First-principles data

At the r2SCAN with spin–orbit coupling level, conduction-band electrons in barium lutetium bismuth oxide Ba2LuBiO6 (R-3) shows a maximum power factor divided by relaxation time at 300 K of 7.0 ×10¹⁰ W/(m K² s), a maximum power factor divided by relaxation time at 600 K of 22 ×10¹⁰ W/(m K² s) and a maximum power factor divided by relaxation time at 900 K of 39 ×10¹⁰ W/(m K² s).

According to HSE06 with spin–orbit coupling, holes in lead bismuth selenide Pb2Bi2Se5 (P-3m1) has a maximum power factor divided by relaxation time at 300 K of 24 ×10¹⁰ W/(m K² s).

According to HSE06 with spin–orbit coupling, holes in potassium titanium sulfide K2TiS3 (C2/c) has a maximum power factor divided by relaxation time at 300 K of 15 ×10¹⁰ W/(m K² s), a maximum power factor divided by relaxation time at 600 K of 31 ×10¹⁰ W/(m K² s) and a maximum power factor divided by relaxation time at 900 K of 44 ×10¹⁰ W/(m K² s).

According to HSE06 with spin–orbit coupling, conduction-band electrons in CaGeSe2 (Pm) has a (S²σ/τ)_max at T = 300 K subject to abs(S) ≥ 100 μV/K of 3.8 ×10¹⁰ W/(m K² s), a (S²σ/τ)_max at T = 600 K subject to abs(S) ≥ 100 μV/K of 11 ×10¹⁰ W/(m K² s) and a (S²σ/τ)_max at T = 900 K subject to abs(S) ≥ 100 μV/K of 35 ×10¹⁰ W/(m K² s).

According to HSE06 with spin–orbit coupling, holes in antifluorite Mg2Ge has a maximum power factor divided by relaxation time at 300 K of 15 ×10¹⁰ W/(m K² s), a maximum power factor divided by relaxation time at 600 K of 46 ×10¹⁰ W/(m K² s) and a maximum power factor divided by relaxation time at 900 K of 87 ×10¹⁰ W/(m K² s).

According to r2SCAN with spin–orbit coupling, holes in ordered MgSe0.75S0.25 (R3m) has a (S²σ/τ)_max at T = 300 K subject to abs(S) ≥ 100 μV/K of 4.3 ×10¹⁰ W/(m K² s).

At the r2SCAN with spin–orbit coupling level, electrons in Ca3SnF2 (Cmcm) (remark: The undoped crystal's own electrons and holes change the coefficient by 10 μV/K or more up to 10¹⁸ per cm³ at 900 K, and the second set's often at heavier doping and lower temperature too. Those values hang on the gap, and on giving electrons and holes the same relaxation time. r2SCAN usually makes a gap too narrow. HSE06 gives these bands a gap of 1.39 eV) shows a maximum power factor divided by relaxation time at 300 K of 18 ×10¹⁰ W/(m K² s), a maximum power factor divided by relaxation time at 600 K of 45 ×10¹⁰ W/(m K² s) and a maximum power factor divided by relaxation time at 900 K of 62 ×10¹⁰ W/(m K² s).

At the r2SCAN with spin–orbit coupling level, conduction-band electrons in zinc tin oxide ZnSnO3 (R-3c) shows a maximum power factor divided by relaxation time at 300 K of 1.9 ×10¹⁰ W/(m K² s), a maximum power factor divided by relaxation time at 600 K of 5.2 ×10¹⁰ W/(m K² s) and a maximum power factor divided by relaxation time at 900 K of 9.4 ×10¹⁰ W/(m K² s).

At the r2SCAN with spin–orbit coupling level, holes in 2H-WSe2 (P63/mmc) (remark: The undoped crystal's own electrons and holes change the coefficient by 10 μV/K or more up to 10¹⁸ per cm³ at 900 K, and the second set's often at heavier doping and lower temperature too. Those values hang on the gap, and on giving electrons and holes the same relaxation time. r2SCAN usually makes a gap too narrow. HSE06 gives these bands a gap of 1.40 eV) shows a maximum power factor divided by relaxation time at 300 K of 10 ×10¹⁰ W/(m K² s), a maximum power factor divided by relaxation time at 600 K of 24 ×10¹⁰ W/(m K² s) and a maximum power factor divided by relaxation time at 900 K of 38 ×10¹⁰ W/(m K² s).

According to HSE06 with spin–orbit coupling, holes in BiPdSbO6 (P312) has a maximum power factor divided by relaxation time at 300 K of 12 ×10¹⁰ W/(m K² s), a maximum power factor divided by relaxation time at 600 K of 32 ×10¹⁰ W/(m K² s) and a maximum power factor divided by relaxation time at 900 K of 47 ×10¹⁰ W/(m K² s).

According to HSE06 with spin–orbit coupling, electrons in SrLaCuTe2S (Cmcm) has a maximum power factor divided by relaxation time at 300 K of 3.2 ×10¹⁰ W/(m K² s), a maximum power factor divided by relaxation time at 600 K of 8.8 ×10¹⁰ W/(m K² s) and a maximum power factor divided by relaxation time at 900 K of 16 ×10¹⁰ W/(m K² s).

According to r2SCAN with spin–orbit coupling, conduction-band electrons in L-SbOF (Pnma) has a maximum power factor divided by relaxation time at 300 K of 8.1 ×10¹⁰ W/(m K² s), a maximum power factor divided by relaxation time at 600 K of 27 ×10¹⁰ W/(m K² s) and a maximum power factor divided by relaxation time at 900 K of 50 ×10¹⁰ W/(m K² s).

According to HSE06 with spin–orbit coupling, holes in hexagonal Ga2S3 has a maximum power factor divided by relaxation time at 300 K of 10 ×10¹⁰ W/(m K² s), a maximum power factor divided by relaxation time at 600 K of 18 ×10¹⁰ W/(m K² s) and a maximum power factor divided by relaxation time at 900 K of 20 ×10¹⁰ W/(m K² s).

According to HSE06 with spin–orbit coupling, conduction-band electrons in thorium tantalum oxide ThTa2O7 (C2/m) has a maximum power factor divided by relaxation time at 300 K of 9.0 ×10¹⁰ W/(m K² s), a maximum power factor divided by relaxation time at 600 K of 18 ×10¹⁰ W/(m K² s) and a maximum power factor divided by relaxation time at 900 K of 26 ×10¹⁰ W/(m K² s).

At the HSE06 with spin–orbit coupling level, conduction-band electrons in swedenborgite (NaBe4SbO7) shows a (S²σ/τ)_max at T = 300 K subject to abs(S) ≥ 100 μV/K of 6.7 ×10¹⁰ W/(m K² s).

According to r2SCAN with spin–orbit coupling, holes in Zn2Si2SbAs3 (C2) (remark: The undoped crystal's own electrons and holes change the coefficient by 10 μV/K or more up to 10¹⁸ per cm³ at 900 K, and the second set's often at heavier doping and lower temperature too. Those values hang on the gap, and on giving electrons and holes the same relaxation time. r2SCAN usually makes a gap too narrow. HSE06 gives these bands a gap of 1.29 eV) has a (S²σ/τ)_max at T = 300 K subject to abs(S) ≥ 100 μV/K of 6.4 ×10¹⁰ W/(m K² s) and a (S²σ/τ)_max at T = 600 K subject to abs(S) ≥ 100 μV/K of 28 ×10¹⁰ W/(m K² s).

According to r2SCAN with spin–orbit coupling, conduction-band electrons in rhombohedral LaAlO3 has a maximum power factor divided by relaxation time at 300 K of 6.9 ×10¹⁰ W/(m K² s), a maximum power factor divided by relaxation time at 600 K of 18 ×10¹⁰ W/(m K² s) and a maximum power factor divided by relaxation time at 900 K of 28 ×10¹⁰ W/(m K² s).

At the r2SCAN with spin–orbit coupling level, holes in ordered Sn0.25Ge0.75Te (R3m) (remark: The undoped crystal's own electrons and holes change the coefficient by 10 μV/K or more up to 10¹⁸ per cm³ at 300 K, up to 10¹⁹ at 600 K and up to 10¹⁹ at 900 K, and the second set's often at heavier doping and lower temperature too. Those values hang on the gap, and on giving electrons and holes the same relaxation time. r2SCAN usually makes a gap too narrow. HSE06 gives these bands a gap of 0.17 eV) shows a maximum power factor divided by relaxation time at 300 K of 14 ×10¹⁰ W/(m K² s), a maximum power factor divided by relaxation time at 600 K of 41 ×10¹⁰ W/(m K² s) and a maximum power factor divided by relaxation time at 900 K of 64 ×10¹⁰ W/(m K² s).

According to HSE06 with spin–orbit coupling, conduction-band electrons in potassium lithium beryllium fluoride KLiBeF4 (P63) has a maximum power factor divided by relaxation time at 300 K of 3.4 ×10¹⁰ W/(m K² s), a maximum power factor divided by relaxation time at 600 K of 9.6 ×10¹⁰ W/(m K² s) and a maximum power factor divided by relaxation time at 900 K of 17 ×10¹⁰ W/(m K² s).

At the HSE06 with spin–orbit coupling level, conduction-band electrons in NZP-type SrZr4(PO4)6 (remark: The electrons are so heavy that they may hop rather than move in bands, which the calculation assumes) shows a maximum power factor divided by relaxation time at 300 K of 3.2 ×10¹⁰ W/(m K² s), a maximum power factor divided by relaxation time at 600 K of 3.0 ×10¹⁰ W/(m K² s) and a maximum power factor divided by relaxation time at 900 K of 3.3 ×10¹⁰ W/(m K² s).

At the HSE06 with spin–orbit coupling level, holes in BaPbSi2O6 (Cmcm) shows a maximum power factor divided by relaxation time at 300 K of 14 ×10¹⁰ W/(m K² s), a maximum power factor divided by relaxation time at 600 K of 26 ×10¹⁰ W/(m K² s) and a maximum power factor divided by relaxation time at 900 K of 33 ×10¹⁰ W/(m K² s).

According to r2SCAN with spin–orbit coupling, conduction-band electrons in Zr4O5N2 (I4cm) has a maximum power factor divided by relaxation time at 300 K of 3.8 ×10¹⁰ W/(m K² s), a maximum power factor divided by relaxation time at 600 K of 10 ×10¹⁰ W/(m K² s) and a maximum power factor divided by relaxation time at 900 K of 16 ×10¹⁰ W/(m K² s).

According to HSE06 with spin–orbit coupling, electrons in monoclinic SiP2O7 (P21/c) has a maximum power factor divided by relaxation time at 300 K of 3.0 ×10¹⁰ W/(m K² s), a maximum power factor divided by relaxation time at 600 K of 8.8 ×10¹⁰ W/(m K² s) and a maximum power factor divided by relaxation time at 900 K of 15 ×10¹⁰ W/(m K² s).

According to r2SCAN with spin–orbit coupling, electrons in Mg3(BO3)F3 (P63/m) has a maximum power factor divided by relaxation time at 300 K of 3.0 ×10¹⁰ W/(m K² s), a maximum power factor divided by relaxation time at 600 K of 8.4 ×10¹⁰ W/(m K² s) and a maximum power factor divided by relaxation time at 900 K of 15 ×10¹⁰ W/(m K² s).